Simulation summary

When Rb3Sc3HfSe8 (space group R-3m) is calculated with r2SCAN+rVV10, the first moment of the normalized rubidium partial phonon density of states is 80 1/cm, the first moment of the normalized scandium partial phonon density of states is 199 1/cm, the first moment of the normalized hafnium partial phonon density of states is 103 1/cm and the first moment of the normalized selenium partial phonon density of states is 141 1/cm.

We ran GW (G₀W₀@r2SCAN) on the (11-20) surface plane of C2 Cs1 Pt1 Rb1 (space group P3m1) (t_film = 8.2 Å) and found that its theoretical Eg (direct) is 1.819 eV.

When amorphous In8Se61S31 is calculated with r2SCAN with HSE06's shift (remark: a learned potential made the glass), the n (λ = 1550 nm) is 2.542.

When amorphous Hf67Ga27Zr6 oxide is calculated with r2SCAN+rVV10 (remark: a learned potential made the glass; this method failed its lab check; its conductivities tend to be low), the kAF (T = 300 K) is 0.832 W/m·K and the thermal diffusivity (300 K) is 0.327 mm²/s.